Computed values

hybrid DFT (HSE06) predicts that Co2AgSn (space group P4/mmm, No. 123) (remark: doubtful: it includes the strain energy of another functional's geometry) has a heat of formation of 0.27 eV atom⁻¹.
MACE-MPA-0 (machine-learned potential) predicts that BaLa2SnO6 (space group R3, No. 146) has a volume of 17.5 Å³ per atom.